Computed values

DFT (r2SCAN) run on SrCaAgZn (F-43m) finished: volume = 27.2 Å³/atom
r2SCAN + SOC run on TeSe2 (P1) finished: r2SCAN gap with the coupling = 1.04 eV
r2SCAN+rVV10 run on Bi2In2Te5 (P-3m1), at 300 K finished: median free path (heat carriers) = 4.7 nm, median speed (heat carriers) = 1.0 km/s, median lifetime (heat carriers) = 4.1 ps
r2SCAN+rVV10 run on CdI2-type hafnium ditelluride finished: barrier to sliding = 3.06 meV/Å², barrier to sliding, at the harder gap if there are two = 3.06 meV/Å²